## CsK<sub>3</sub>Tl<sub>2</sub>Cl<sub>6</sub> (space group C2/m)
r²SCAN+rVV10 results
electrons per atom (filled shells, Cs 5p): 6.0
band centre from the valence band top (filled shells, Cs 5p): -6.47 eV
electrons per atom (filled shells, K 3p): 6.0
band centre from the valence band top (filled shells, K 3p): -11.61 eV
electrons per atom (filled shells, Tl 6s): 1.9
band centre from the valence band top (filled shells, Tl 6s): -2.94 eV